Computed values

rVV10 gives NbZrS3Te [P3m1] a formation energy of -1.2 eV/atom. DFT-r2SCAN gives Sr2CuAl2 [Immm] an electrons per atom (filled shells, Cu 3d) of 9.8, a band centre from the Fermi level (filled shells, Cu 3d) of -3.00 eV, an electrons per atom (filled shells, Al 3p) of 2.9 and a band centre from the Fermi level (filled shells, Al 3p) of -1.99 eV. DFT-r2SCAN predicts that Hf5N6H2 [P-3m1] has a density of 11.48 g/cm³, a cohesive energy of 6.59 eV/atom and a states at Fermi level of 0.131 per eV per atom. DFT-r2SCAN predicts that Ca5Ag4 [C2/m] has a unscreened plasma energy of free electrons of 3.87 eV, a least unscreened plasma energy over polarisations of 3.48 eV, a lowest plasmon of 9.07 eV, a plasmonic quality −ε1/ε2 at 633 nm of 1.2, a sunlight absorbed by an opaque piece of 27 % and a daylight through a 10 nm film of 48 %. DFT (LDA) predicts that Co3Ni3Pt2 [Pmmm] (superlattice with 1/1 periodicity) has a formation energy of 0.0 eV/atom. DFT-PBEsol predicts that TlInCl3 [R3] (-0.75% biaxial strain in the (0001) plane) has a strain normal to the (0001) plane of 1.456 %. DFT-r2SCAN predicts that La4RuSi [C2/c] has a magnetisation of 0.031 T and a spin polarisation at Fermi level of -8 %. HSE06+BSE gives NaKInGaF6 [F-43m] (+4.5% shear deformation between [001] and [110]) a binding energy of the lowest direct exciton of 1.002 eV, an energy of the lowest bright exciton of 4.214 eV and a refractive index at 589 nm with excitons of 1.835. AK13 predicts that BaMnSO [P2_1/m] ((010)-plane biaxial strain: +2%, cell clamped out of plane) has a largest spin moment on one atom of 4.352 μB. r²SCAN+rVV10 predicts that Y2PtSe5 [P-3] has a formation energy of -1.5 eV/atom. PBEsol+U gives Ba2SnOS3 [Immm] (remark: doubtful) a mean electronic relative permittivity of 6.635 and a long-wavelength refractive index (mean over directions) of 2.576. DFT-r2SCAN predicts that SrAcON [P4/mmm] has an electrons per atom (filled shells, N 2p) of 4.1 and a band centre from the valence band top (filled shells, N 2p) of -1.59 eV. DFT-PBEsol predicts that BeZnTe2 [P-4m2] ((001) biaxial strain, ε = -1.5%) has a volume of 25 Å³/atom. DFT-HSE06 gives the (100) surface of Hf2CuGe [P21/m] (9.9 Å film) a calculated band gap of 0.0 eV. DFT-r2SCAN gives Zr6C5O [C2/m] a reflectance (450 nm) of 34 %, a reflectance (550 nm) of 32 %, a reflectance (633 nm) of 29 % and a reflectance (650 nm) of 29 %. r²SCAN+rVV10 with HSE06 band edges predicts that iron at an interstitial site (Fe_i) in zinc-blende gallium(III) antimonide [F-43m] (remark: further charges may be stable) has an emission width at 300 K (hole capture at charge 0) of 0.20 eV.